Zr3Fe intermetallic (space group P4/mmm, #123)
functional: HSE06
remark: another spin order may be lower
net magnetic moment: 0.60 μB/formula unit

S12A7 (space group P1, #1)
functional: HSE06
net magnetic moment: 0.00 μB/formula unit

Mg3Zn11 intermetallic (space group Immm, #71)
functional: r²SCAN
net magnetic moment: 0.00 μB/formula unit

YAlAs2 (space group Pnma)
functional: r2SCAN+rVV10
net magnetic moment: 0.00 μB/formula unit